Calculated properties

| compound | symmetry | functional | remark | result |
|---|---|---|---|---|
| Fe6NiGaN | F-43m | r²SCAN | - | volume of the unit cell 407.5 Å³; number of formula units Z 4 |
| In4As3Bi | Amm2 | r²SCAN | - | volume of the unit cell 493.8 Å³; number of formula units Z 2; volume per atom 30.86 Å³ |
| CsKH2Cl4 | I422, no. 97 | TPSSh | - | volume of the unit cell 466.6 Å³; number of formula units Z 2; volume per atom 29.16 Å³ |
| RuCo2Cu | Imm2, no. 44 | GGA-PBEsol | - | volume of the unit cell 91.44 Å³; number of atoms in the cell 8 |
| Tl2C15F2 | Pm, no. 6 | r²SCAN+rVV10 | - | volume of the unit cell 899.1 Å³; number of atoms in the cell 76 |
| ordered Rb0.5K1.5NaAs | P3m1, no. 156 | MACE-MPA-0 (machine-learned potential) | - | volume of the unit cell (8 atoms) 273.2 Å³ |
| Eu2Y2Se5 | C2/m, no. 12 | r²SCAN | - | volume of the unit cell (36 atoms) 1067 Å³; volume per atom 29.65 Å³ |
| Cr6Al2GaC3 | C2/m, no. 12 | MS-PBEl | doubtful | volume of the unit cell (Z = 2) 271.4 Å³ |
| Sc2MnRuCo4C2 | I4/mmm | PET-OMat-S (machine-learned potential) | - | volume of the unit cell 232.5 Å³; number of atoms in the cell 20 |
| KAgSiF6 | F-43m, no. 216 | PBE+D3(BJ) | - | volume of the unit cell 576.3 Å³; number of atoms in the cell 36 |
| Nb3In | P4/mmm, no. 123 | r²SCAN+SOC | - | volume of the unit cell (4 atoms) 75.40 Å³ |
| ZrTiMoN3 | Pm, no. 6 | r²SCAN | - | volume of the unit cell (Z = 2) 127.8 Å³; volume per atom 10.65 Å³ |
| antifluorite magnesium germanide | - | GGA-PBE | - | volume of the unit cell (12 atoms) 265.3 Å³ |
| GdCr2Si2 | I4/mmm, no. 139 | r²SCAN | - | volume of the unit cell (Z = 2) 172.2 Å³ |
| C14 NbMn2 | - | HSE06+D3 | - | volume of the unit cell 185.9 Å³; number of formula units Z 4; volume per atom 15.49 Å³ |
| La2Ti2O7 | P21 | r²SCAN | - | volume of the unit cell 560.1 Å³; number of atoms in the cell 44 |
| ZrRuCoGe | P4/nmm | GGA-PBEsol | - | volume of the unit cell (Z = 2) 113.1 Å³ |
| La4MgFe2O12 | R-3 | r²SCAN+U | - | volume of the unit cell (hexagonal axes, Z = 3) 666.9 Å³; volume per atom 11.70 Å³ |
| TeMoO6 | P6/mmm, no. 191 | GGA-PBEsol | - | volume of the unit cell (24 atoms) 352.1 Å³ |
| ordered Cd0.5Zn0.5Te | P3m1, no. 156 | GGA-PBEsol | - | volume of the unit cell 124.0 Å³; number of atoms in the cell 4 |
| KYSn2O6 | I-42m, no. 121 | MACE-MPA-0+D3(BJ) (machine-learned potential) | - | volume of the unit cell (20 atoms) 259.9 Å³; volume per atom 12.99 Å³ |
| CdMn2UO6 | R3, no. 146 | r²SCAN+U+rVV10 | - | volume of the unit cell (hexagonal axes, 30 atoms) 387.9 Å³; volume per atom 12.93 Å³ |
| K4Cu3Cl10 | I4/mmm, no. 139 | r²SCAN | - | volume of the unit cell 798.3 Å³; number of atoms in the cell 34 |
| Sc4RuZn | P4/mmm, no. 123 | GGA-PBEsol | - | volume of the unit cell (Z = 1) 117.4 Å³ |